Computed values

According to DFT-LDA, α-cristobalite SiO2 (P41212) has a cell volume of 168.0 Å³, a number of atoms in the cell of 12 and a volume per atom of 14.00 Å³. At the r2SCAN+rVV10 level, YRhGe (Pnma) shows a conventional cell volume (12 atoms) of 222.1 Å³ and a volume per atom of 18.51 Å³. At the LAK level, BaAl4Se7 (Pc) shows a volume of the unit cell of 662.2 Å³ and a number of formula units Z of 2. According to r²SCAN, LuInN2 (P3m1) has a cell volume V of 58.52 Å³ and a number of atoms in the cell of 4. According to r2SCAN+D3(BJ), BaHN (I4mm) has a volume of the unit cell of 103.0 Å³, a number of atoms in the cell of 6 and a volume per atom of 17.16 Å³. According to r²SCAN, LaAu4 (I4/mmm) has a unit cell volume of 217.5 Å³, a number of formula units Z of 2 and a volume per atom of 21.75 Å³. According to HSE, Cs2Rb2OIBr (I4mm) has a volume of the conventional unit cell of 592.6 Å³ and a number of atoms in the cell of 14. According to SevenNet-0 (machine-learned potential), Ga4PBiSb2 (Pmm2) has a conventional cell volume (8 atoms) of 225.4 Å³ and a volume per atom of 28.18 Å³.